First-principles data

formula  space group  method  ΔEf [eV/atom]
NiSeO4  No. 63  r²SCAN+U  -1.0
AlBa3P3  No. 64  r²SCAN+rVV10  -1.3
Pt7Rh5  No. 2  r2SCAN meta-GGA  0.0
MnLiS2  No. 58  r2SCAN meta-GGA  -1.2